B2Br2O3Sn [P31m, #157] by r²SCAN+rVV10 => cell volume V 130.8 Å³, number of formula units Z 1, volume per atom 16.35 Å³
CuTa5 [P4/mmm, #123] by BEEF-vdW => cell volume V (6 atoms) 104.3 Å³
Br3CuPRb4 [P-6m2, #187] by RPBE => cell volume V 388.8 Å³, number of formula units Z 1
FeGeNb4 [P4/mcc, #124] by r2SCAN meta-GGA => cell volume V 198.4 Å³, number of atoms in the cell 12
SrCoRhO6 [P1] by r²SCAN+U => cell volume V (Z = 1) 117.1 Å³
Cu2GaHf3 [Fd-3m, #227] by r2SCAN meta-GGA => cell volume V 1621 Å³, number of atoms in the cell 96
HgNi7 [Fm-3m, #225] by optB88-vdW => cell volume V 387.3 Å³, number of formula units Z 4
GeSSeSn [P4/mmm, #123] by DFT-LDA => cell volume V 88.89 Å³, number of formula units Z 1
PbPo [F-43m, #216] by GGA-PBEsol => cell volume V (Z = 4) 395.3 Å³
CaHf3N5Sc [C2/m, #12] by r2SCAN meta-GGA => cell volume V 481.2 Å³, number of atoms in the cell 40
C4H8N2O2Se [P-1, #2] by r²SCAN+D3(BJ)-ATM => cell volume V 330.5 Å³, number of atoms in the cell 34
Pd3Se6SnTe2 [P1, #1] by GGA-PBEsol => cell volume V 258.0 Å³, number of formula units Z 1
ZnTi2P2Cl2 [Cm] by GGA-PBEsol => cell volume V 266.2 Å³, number of formula units Z 2
Cu2ZnPbSe4 [I-4] by HSE06 hybrid DFT => cell volume V 385.7 Å³, number of formula units Z 2
AlGeTe [R-3m] by optB86b-vdW => cell volume V (hexagonal axes, 18 atoms) 510.7 Å³, volume per atom 28.37 Å³
O5Tl4W [P21, #4] by r2SCAN meta-GGA => cell volume V 495.0 Å³, number of atoms in the cell 20